LiZr$_{2}$N$_{3}$ (P3$_{1}$12) by DFT (r2SCAN) -> shallow-donor binding energy in the hydrogenic effective-mass approximation 0.6 meV, orbit radius of a donor electron in the hydrogenic model 114.3 Å, effective static dielectric constant seen by a point charge 106.1